Computed values

crystalline Mo₃Al in contact with amorphous HfSiO₄, interfacial oxygen 2 nm⁻²
functional: r2SCAN with HSE06 band edges
remark: a learned potential made the glass; doubtful
Schottky barrier to the valence band: 4.229 eV

tetragonal Cu₂CaO₄ in I4₁/a, No. 88
functional: r2SCAN+U
volume per atom: 10.9 Å³/atom

Y2Pd15Ag2 in R-3m
functional: DFT (r2SCAN)
unscreened Drude plasma energy: 3.67 eV
lowest plasmon frequency: 8.21 eV
plasmonic figure of merit −ε′/ε″ at 633 nm: 0.37
percentage of solar radiation absorbed by an opaque slab: 35 %
luminous transmittance of a 10 nm thick film: 27 %
spectral width of the hyperbolic regime: 0.00 eV

trigonal MoInSrF₆ in P3̄1c, No. 163
functional: r2SCAN + spin-orbit coupling
total spin magnetisation (μ₀M_spin): 0.21 T

R3̄c LaCuO₃ (011̄2) grown on P4mm BaTiO₃ (110)
functional: r2SCAN+rVV10
remark: this method failed a lab check: work of separation
work of interfacial separation: 1.81 J/m^2

orthorhombic Pt₃Tb₂Ge₅ in Cmc2₁, No. 36
functional: r2SCAN+rVV10
equilibrium crystal shape (ECS) elongation: 1.02
flatness of the equilibrium crystal habit: 1.099
area-weighted mean surface energy from the Wulff construction: 1.24 J/m^2
energy of formation for a particle 5 nanometres in size: -0.664 eV/atom

rhombohedral Zn₁₆AgLa₂ in R3m, No. 160
functional: DFT (r2SCAN)
number of electrons in occupied 5d states per La atom: 3.3
lanthanum 5d band centre (filled states only, Fermi level at zero): -2.03 eV
number of electrons in occupied 4f states per La atom: 0.2
lanthanum 4f band centre (filled states only, Fermi level at zero): -1.57 eV
number of electrons in occupied 4d states per Ag atom: 9.8
silver 4d band centre (filled states only, Fermi level at zero): -5.27 eV

hexagonal Zn₃PdPt₂Zr₃ in P6̄2m, No. 189
functional: PET-OMAD-S (machine-learned potential)
B_0: 144 GPa

tetragonal CuZr₄P in P4/mcc, No. 124, (101) slab
functional: DFT (r2SCAN)
γ_surf: 1.78 J/m^2

cubic aluminum vanadate (AlVO₄) in F4̄3m, No. 216
functional: MACE-MPA-0 (machine-learned potential)
modulus of rigidity (Hill average): 21.29 GPa
Young's modulus (Voigt–Reuss–Hill average): 59.38 GPa
elastic stiffness coefficient c11: 112.0 GPa
elastic stiffness coefficient c12: 84.88 GPa
elastic stiffness coefficient c44: 28.78 GPa
polycrystalline Poisson's ratio ν (Hill average): 0.395

trigonal MgBaO₂ in P3₁21, No. 152
functional: DFT (r2SCAN)
hole effective mass m_h* in the (001) plane: 11 mₑ
m*_h,∥c: 6.6 mₑ

beta-lithium orthotantalate, oxygen vacancy (VO), Wyck. 8f, x/a = 0.2, y/b = 0.12, z/c = 0.37
functional: r2SCAN with HSE06 band edges
remark: further charges may be stable
zero-phonon line energy E_ZPL for capture of a hole by the defect with charge +1: 3.83 eV
Franck–Condon relaxation energy on hole trapping by the +1 charge state: 1.47 eV
average phonon energy for hole capture in charge state +1: 62 meV
Huang–Rhys factor S (lower bound, hole capture, q = +1): 23.8
classical barrier for nonradiative hole capture in charge state +1: 0.95 eV
luminescence band maximum for radiative capture of a hole by the defect with charge +1: 2.36 eV

trigonal Ag₂PdF₆ in P3̄1m, No. 162
functional: PBEsol+DMFT
max. long-lived d moment (PM state): 0.131 μ_B
maximum instantaneous local moment of a d shell: 1.196 μ_B

orthorhombic In₅PAsSb₃ in Imm2, No. 44
functional: DFT-LDA
remark: doubtful: it includes the strain energy of another functional's geometry
formation energy: -0.12 eV/atom

P2S7 in P21/c
functional: r2SCAN+rVV10
shear modulus of elasticity: 6.9 GPa
tensile modulus: 17.5 GPa
Poisson's ratio: 0.27
calculated density: 2.16 g/cc
bulk modulus: 12.1 GPa
universal elastic anisotropy (A_U): 2.3

tetragonal InAuBa₂ in P4/mmm, No. 123
functional: DFT (r2SCAN)
mean net atomic charge of Ba from Bader analysis: 1.16 e
mean net atomic charge of Au from Bader analysis: -1.23 e
mean net atomic charge of In from Bader analysis: -1.10 e

monoclinic Ti₄HfN₆ in C2/m, No. 12, neutral nitrogen vacancy (VN), nitrogen-rich environment
functional: DFT (r2SCAN)
defect formation energy: 2.70 eV

Na3Pr2TmSe6 in C2/m
functional: r2SCAN+rVV10
remark: 4f levels left out
calculated energy band gap: 2.11 eV

Ti3NbN in C2/m
functional: DFT (r2SCAN)
shortest Ti–N distance: 2.04 Å
shortest Ti–Nb distance: 2.62 Å

tetragonal MgSc₂P₂ in P4/mbm, No. 127
functional: DFT (r2SCAN)
electric field gradient V_zz at Sc: 2.41 ×10²¹ V/m²
quadrupole asymmetry parameter for scandium: 0.93
magnitude of the Sc quadrupole coupling constant: 12.8 MHz
Sc NQR frequency ν_NQR (highest line): 2.49 MHz
electric field gradient V_zz at Mg: -0.81 ×10²¹ V/m²
quadrupole asymmetry parameter for magnesium: 0.00

tetragonal InAu₃Pd₄ in I4/mmm, No. 139
functional: hybrid DFT (HSE06)
calculated energy band gap: 0.00 eV

orthorhombic Ir₂ScYGe₄ in Immm, No. 71
functional: DFT (r2SCAN)
intensity reflection coefficient at 450 nm: 45 %
intensity reflection coefficient at 550 nm: 45 %
intensity reflection coefficient at 633 nm: 43 %
intensity reflection coefficient at 650 nm: 42 %

tetragonal AlSb₂O₄Br in P4/mmm, No. 123
functional: TASK
electron effective mass m*: 0.29 mₑ

ZnAl2Te4 in P-42m
functional: r2SCAN+rVV10
C11: 60.9 GPa
C12: 35.6 GPa
C13: 28.9 GPa
C33: 60.7 GPa
C44: 30.8 GPa
C66: 36.7 GPa